Calculated properties

As2STe2 (R-3m, #166) by r²SCAN => net magnetic moment 0.00 μB/formula unit
Pd10CoNi intermetallic (I4/mmm, #139) by r²SCAN (remark: another spin order may be lower) => total magnetic moment per formula unit 6.70 μB
ThCr2Si2-type Co2LaP2 by PBEsol (remark: other calculations of this phase find no net moment) => magnetic moment 0.78 μB/formula unit
Nb8Rh23Ag intermetallic (P4/mmm, #123) by r²SCAN => total spin moment 0.00 μB/formula unit
ZrAgAl (F-43m) by r²SCAN => net moment 0.00 μB/formula unit
strontium vanadium oxide (SrVO2) (R-3m, #166) by MS-B86bl (remark: not the ground state) => total spin moment per formula unit 3.00 μB
niobium gallium germanide (NbGaGe) (Fdd2, #43) by r²SCAN => magnetic moment per formula unit 0.00 μB
platinum tin selenide (PtSnSe) (Pca2_1, #29) by r2SCAN+rVV10 => total magnetic moment per formula unit 0.00 Bohr magnetons
barium iron rhodium oxide (BaFeRhO6) (P312, #149) by PBEsol+SOC (remark: doubtful; other calculations of this phase find no net moment) => total spin moment 1.08 μB per formula unit
BaRu2Sn intermetallic (R-3m, #166) by r2SCAN+D3(BJ)-ATM (remark: another spin order may be lower) => total magnetic moment per formula unit 1.52 Bohr magnetons
Ti2MnFe3 (P63/mmc) by r²SCAN => net magnetic moment 6.97 μB/formula unit
barium nickel palladium oxide (Ba2NiPdO5) (P1, #1) by r2SCAN+U => total spin moment per formula unit 0.00 μB